When ZnPSe2S (space group P-1) is calculated with DFT-LDA, the unit cell volume (10 atoms) is 204.2 Å³ and the volume per atom is 20.42 Å³.

We ran r2SCAN meta-GGA on TlNi2S2 (space group I4/mmm, no. 139) and found that its cell volume V is 183.8 Å³ and its number of formula units Z is 2.

We ran r2SCAN meta-GGA on Sn8Ge4PbSi3 (space group Pm, no. 6) and found that its unit-cell volume (16 atoms) is 467.3 Å³.

When YAg3Cl6 (space group C2/m) is calculated with r2SCAN meta-GGA, the volume of the unit cell (Z = 2) is 507.8 Å³.

When ordered Sc0.5Ga0.5N (space group R-3m, no. 166) is calculated with DFT (PBEsol), the volume of the unit cell (hexagonal axes, 12 atoms) is 123.6 Å³ and the volume per atom is 10.30 Å³.

We ran rigid-ion Morse (force field) on delafossite CuAlO2 (space group R-3m) and found that its unit-cell volume (hexagonal axes, Z = 3) is 118.1 Å³.

When TlLa2CuSe4 (space group Cmcm, no. 63) is calculated with r2SCAN+rVV10, the conventional cell volume (Z = 4) is 905.9 Å³.

We ran r2SCAN+rVV10 on Zr3Ti2CuBi3 (space group P63/mcm, no. 193) and found that its unit cell volume is 368.3 Å³ and its number of formula units Z is 2.